Calculated properties

In₂VO₅ (Pna2₁, no. 33) by PBEsol+U → highest longitudinal piezoelectric constant e 0.19 C m⁻², maximum longitudinal piezoelectric coefficient d33* 0.5 pC/N, largest piezoelectric shear constant d 2.1 pC/N, hydrostatic charge coefficient dh (absolute value) 1.3 pC/N, highest longitudinal piezoelectric coefficient g 2.6 mV m/N, largest squared thickness coupling factor 0.1 %
O₆₆.₆₇Si₃₃.₃₃ glass, O vacancy defect (Vac_O), site average by HSE06 hybrid DFT (remark: this method failed its lab check; a learned potential made the glass; HSE06 spreads holes too much in silica; often metastable) → acceptor ionization energy (0/-) 7.52 eV, (0/-) level's depth below the conduction band minimum -0.02 eV
Y₃Mg₂TiS₈ (R3̄m, no. 166) by r2SCAN meta-GGA → Js 0.035 T
Zr₄RhPd₃ (Pm, no. 6) by r2SCAN meta-GGA → stiffness matrix element C11 196 GPa, stiffness matrix element C12 145 GPa, stiffness matrix element C13 135 GPa, stiffness matrix element C22 217 GPa, stiffness matrix element C23 126 GPa, stiffness matrix element C33 146 GPa
CsHoBeS₃ (Cmcm, no. 63) by HSE06 hybrid DFT (remark: 4f levels left out) → calculated band gap 3.5 eV
Sn₂C₃Si₃ (R3m, no. 160) by r2SCAN meta-GGA → lowest zone-center optical phonon frequency (negative if imaginary) -331.4 cm-1
LaNi₂BiSb (P4/nmm, no. 129) by r2SCAN meta-GGA → mass density 9.21 g/cm3
ScTaNb₄ (P1̄, no. 2) by r2SCAN meta-GGA → per-atom electron population of the occupied Sc(3d) states 1.8, EF-referenced center of mass of the occupied Sc 3d partial DOS -1.33 eV, per-atom electron population of the occupied Ta(5d) states 3.9, EF-referenced center of mass of the occupied Ta 5d partial DOS -1.73 eV, per-atom electron population of the occupied Nb(4d) states 4.3, EF-referenced center of mass of the occupied Nb 4d partial DOS -1.65 eV